DFT results

Compound, Symmetry, Functional, Result
orthorhombic VSr₂O₄Cl, Pbcm, r²SCAN, quadrupole coupling size (Cl) 5.94 MHz; highest NQR line (Cl) 3.01 MHz
ZrTiCS, P-6m2, r²SCAN, quadrupole coupling size (Ti) 1.71 MHz; highest NQR line (Ti) 0.367 MHz; field gradient Vzz (C) 0.46 ×10²¹ V/m²; field gradient's asymmetry (C) 0.00
tetragonal InPd₁₄Hf, P4/mmm, r²SCAN, quadrupole coupling size (In) 18.7 MHz; highest NQR line (In) 3.12 MHz
trigonal VCaTeO₆, P3̄1c, r²SCAN, quadrupole coupling size (V) 9.58 MHz; highest NQR line (V) 2.01 MHz; field gradient Vzz (Te) -8.63 ×10²¹ V/m²; field gradient's asymmetry (Te) 0.42; field gradient Vzz (O) 9.95 ×10²¹ V/m²; field gradient's asymmetry (O) 0.57
hexagonal GaInHf₄C₂, P6̄m2, r²SCAN, quadrupole coupling size (Ga) 70.7 MHz; highest NQR line (Ga) 35.3 MHz; field gradient Vzz (C) 0.27 ×10²¹ V/m²; field gradient's asymmetry (C) 0.00
monoclinic Ba₆As₂IBr₃, C2/m, r²SCAN+rVV10, quadrupole coupling size (I) 45.4 MHz; highest NQR line (I) 13.0 MHz
tetragonal BiIn₂Ba, P4/mmm, r²SCAN+rVV10, quadrupole coupling size (In) 131 MHz; highest NQR line (In) 21.3 MHz; field gradient Vzz (Bi) 57.9 ×10²¹ V/m²; field gradient's asymmetry (Bi) 0.00; quadrupole coupling size (Bi) 590 MHz; highest NQR line (Bi) 98.4 MHz
trigonal CdLiKSe₂, P3m1, r²SCAN+rVV10, quadrupole coupling size (Li) 0.147 MHz; highest NQR line (Li) 0.074 MHz; field gradient Vzz (Cd) -4.85 ×10²¹ V/m²; field gradient's asymmetry (Cd) 0.00
tetragonal Rb₄OI₂, I4/mmm, r²SCAN+rVV10, quadrupole coupling size (I) 42.9 MHz; highest NQR line (I) 12.9 MHz
SrNiZn, P-6m2, r²SCAN, quadrupole coupling size (Ni) 4.43 MHz; highest NQR line (Ni) 2.21 MHz; field gradient Vzz (Zn) 6.28 ×10²¹ V/m²; field gradient's asymmetry (Zn) 0.00; quadrupole coupling size (Zn) 18.5 MHz; highest NQR line (Zn) 5.55 MHz
BaCe2ZnP4, Cmcm, r²SCAN+rVV10, quadrupole coupling size (Zn) 4.91 MHz; highest NQR line (Zn) 1.45 MHz
TlBiVCl6, P-31c, r²SCAN+U+rVV10, quadrupole coupling size (Cl) 16.3 MHz; highest NQR line (Cl) 8.76 MHz
rhombohedral LaTl₂RbI₆, R3, r²SCAN+rVV10, quadrupole coupling size (La) 4.08 MHz; highest NQR line (La) 0.875 MHz
tetragonal Al₂Co, P4/mmm, r²SCAN, quadrupole coupling size (Al) 20.7 MHz; highest NQR line (Al) 5.97 MHz
tetragonal Zn₂Pt₄TiMg, P4/mmm, r²SCAN, quadrupole coupling size (Ti) 2.62 MHz; highest NQR line (Ti) 0.561 MHz
tetragonal PtNiSr₂N, P4/mmm, r²SCAN, quadrupole coupling size (Ni) 10.6 MHz; highest NQR line (Ni) 5.30 MHz; field gradient Vzz (N) -2.18 ×10²¹ V/m²; field gradient's asymmetry (N) 0.00; quadrupole coupling size (N) 1.08 MHz; highest NQR line (N) 0.809 MHz